{"compound": "HgCaO₂", "space_group": "P6₃/mmc", "method": "MS0", "cell volume (8 atoms) [Å³]": 141.8, "volume per atom [Å³]": 17.72}
{"compound": "ScInF6", "space_group": "R-3", "method": "DFT-LDA", "remark": "doubtful: it relaxed to a cell whose proportions differ from the given one's by over 8%", "cell volume (hexagonal axes) [Å³]": 325.1, "number of atoms in the cell": 24}
{"compound": "Ba3Pd2Ag2Zn4", "space_group": "P-3m1", "method": "r²SCAN", "cell volume (Z = 1) [Å³]": 290.9}
{"compound": "MoV₆", "space_group": "C2/m", "method": "PET-MAD-S 1.6 (machine-learned potential)", "cell volume (14 atoms) [Å³]": 193.3}
{"compound": "ZnTi₂Ge", "space_group": "I4/mmm", "method": "HSE12", "cell volume (Z = 2) [Å³]": 121.1, "volume per atom [Å³]": 15.14}
{"compound": "BiCuSCl₂", "space_group": "Cmcm", "method": "PBE+D3(BJ)", "cell volume [Å³]": 424.8, "number of formula units Z": 4}
{"compound": "Cr3Fe3Ge2", "space_group": "R32", "method": "MS-B86bl", "remark": "doubtful", "cell volume (hexagonal axes) [Å³]": 282.9, "number of atoms in the cell": 24, "volume per atom [Å³]": 11.79}
{"compound": "Sc2Rh3Pt3", "space_group": "Pmmm", "method": "r²SCAN", "cell volume (Z = 1) [Å³]": 121.9}